DFT results

compound; symmetry; system; method; remark; result
ordered Ba3Sb0.5P1.5; P2_1/m, monoclinic; temperature: 600 K; r2SCAN+rVV10; -; "lattice thermal conductivity κL 0.64 W/(m K); isotopically pure lattice thermal conductivity 0.64 W/(m K); lattice thermal conductivity κL for 100 nm grains 0.57 W/(m K); phonon thermal diffusivity Dph 0.62 mm²/s; volumetric heat capacity at constant volume 1.03 MJ/(m³ K); anharmonic phonon linewidth as a percentage of phonon frequency (weighted by heat capacity) 6.3"
In2CuAgSe4; I-4, tetragonal; temperature: 300 K; r2SCAN+rVV10; -; "lattice thermal conductivity κL 1.7 W/(m K); isotopically pure lattice thermal conductivity 1.7 W/(m K); lattice thermal conductivity κL for 100 nm grains 1.1 W/(m K); phonon thermal diffusivity Dph 1.1 mm²/s; volumetric heat capacity at constant volume 1.54 MJ/(m³ K); anharmonic phonon linewidth as a percentage of phonon frequency (weighted by heat capacity) 4.4"
La2MnTiS6; P21/c; at 300 K; r2SCAN; -; "κL,a 1.2 W/(m K); lattice thermal conductivity κl in the b direction 1.3 W/(m K); phonon thermal conductivity parallel to c 1.4 W/(m K)"
Al2Se3O12; R-3, rhombohedral; temperature: 600 K; r2SCAN; -; "lattice thermal conductivity κL 1.6 W/(m K); isotopically pure lattice thermal conductivity 1.6 W/(m K); lattice thermal conductivity κL for 100 nm grains 1.5 W/(m K); phonon thermal diffusivity Dph 0.57 mm²/s; volumetric heat capacity at constant volume 2.80 MJ/(m³ K); anharmonic phonon linewidth as a percentage of phonon frequency (weighted by heat capacity) 6.1"
CaCs6S4; P6_3mc, hexagonal; temperature: 300 K; r2SCAN+rVV10; -; "lattice thermal conductivity κL 0.47 W/(m K); isotopically pure lattice thermal conductivity 0.47 W/(m K); lattice thermal conductivity κL for 100 nm grains 0.37 W/(m K); phonon thermal diffusivity Dph 0.46 mm²/s; volumetric heat capacity at constant volume 1.03 MJ/(m³ K); anharmonic phonon linewidth as a percentage of phonon frequency (weighted by heat capacity) 4.7"
α-La2S3; -; temperature: 600 K; r2SCAN+rVV10; -; "κL,a 1.4 W/(m K); lattice thermal conductivity κl in the b direction 1.9 W/(m K); phonon thermal conductivity parallel to c 1.2 W/(m K)"
BiYO4; P2_1/c, monoclinic; temperature: 600 K; r2SCAN; -; "lattice thermal conductivity κL 1.6 W/(m K); isotopically pure lattice thermal conductivity 1.6 W/(m K); lattice thermal conductivity κL for 100 nm grains 1.4 W/(m K); phonon thermal diffusivity Dph 0.56 mm²/s; volumetric heat capacity at constant volume 2.90 MJ/(m³ K); anharmonic phonon linewidth as a percentage of phonon frequency (weighted by heat capacity) 5.6"
Pt2MgBa3O9; P6_3/mmc, hexagonal; temperature: 300 K; r2SCAN; "metallic, and in good metals electrons carry most of the heat; the lattice part leaves out scattering by electrons, so may be too high"; "lattice thermal conductivity κL 3.2 W/(m K); isotopically pure lattice thermal conductivity 3.3 W/(m K); lattice thermal conductivity κL for 100 nm grains 2.4 W/(m K); phonon thermal diffusivity Dph 1.3 mm²/s; volumetric heat capacity at constant volume 2.45 MJ/(m³ K); anharmonic phonon linewidth as a percentage of phonon frequency (weighted by heat capacity) 2.4"